formula; space group; system; functional; remark; result
amorphous In49Mg28Sn17Al6 oxide; -; -; r2SCAN; a learned potential made the glass; static dielectric constant 13.079
Mg₂Ni₃Al₉; C2/c; -; r2SCAN; -; elastic constant (C46) 12.2 GPa
CaLa₅Zn₄; P4/mmm; -; r2SCAN; metallic, and in good metals electrons carry most of the heat; "bulk over shear modulus 1.79; longitudinal sound speed 3.33 km/s; transverse sound speed 1.88 km/s; mean sound speed 2.09 km/s; Debye temperature 202 K; minimum lattice thermal conductivity 0.41 W/(m K)"
Ca3In2Si3O12; Ia-3d; In vacancy, in the growth that favours it most; r²SCAN with HSE06 band edges; -; formation energy with Fermi level in mid gap 3.93 eV
V₆WCr₂; P1̄; -; r2SCAN; -; formation energy 0.01 eV per atom
Li₂Cu₂TiS₄; I4̄2m; (0 0 1) face, 22.5 Å film; r2SCAN; -; surface energy 0.44 J/m²
Nb₄Pt; Fmmm; -; LDA; -; density of states within about 0.4 eV of the Fermi level 1.015 states/eV per atom
Cr3Sn2Se8; C2/m; -; r2SCAN; -; "elastic constant (C44) 25.5 GPa; elastic constant (C55) 25.4 GPa; elastic constant (C66) 35.8 GPa; elastic constant (C15) -0.6 GPa; elastic constant (C25) 4.1 GPa; elastic constant (C35) 2.5 GPa"
CaYCu₂; Fm3̄m; -; r2SCAN; -; "mean Bader basin volume (Ca) 13.8 Å³; mean Bader basin volume (Y) 17.7 Å³; mean Bader basin volume (Cu) 26.3 Å³"
CdIn; P4/nmm; (103) surface; r²SCAN+rVV10; perhaps lowered by a distortion; surface energy 0.57 J/m²
K₂HgTe₂; I4/mmm; -; LDA; -; volume 40.4 Å³ per atom
Ag₂ZnSnTeS₃; Cm; -; HSE06; -; "calculated least direct gap 0.91 eV; calculated band gap with spin-orbit coupling 0.89 eV; calculated least direct gap with spin-orbit coupling 0.89 eV"